ScHfRuCo (P4mm) by PBEsol -> total magnetic moment per formula unit 0.18 μB
La2MnZnN (P4/mmm) by PBEsol -> net magnetic moment per formula unit 0.00 μB
Cs2HfO3 (Cmce) by r2SCAN+rVV10 -> total magnetic moment per formula unit 0.00 μB
MnNiPtAl (F-43m) by r2SCAN -> magnetic moment per formula unit 4.71 μB
Cs3GdSc2O6 (C2/m) by r2SCAN (remark: the magnetic order is undecided) -> magnetic moment 7.00 μB/formula unit
CsGdCu2P2 (P-3m1) by r2SCAN -> magnetic moment 7.03 μB/formula unit
ZrTiMn4 (F-43m) by mBEEF (remark: doubtful) -> magnetic moment 3.64 μB/formula unit
Pd2Fe7 (P-31m) by HSEsol (remark: another spin order may be lower) -> total magnetic moment per formula unit 22.14 μB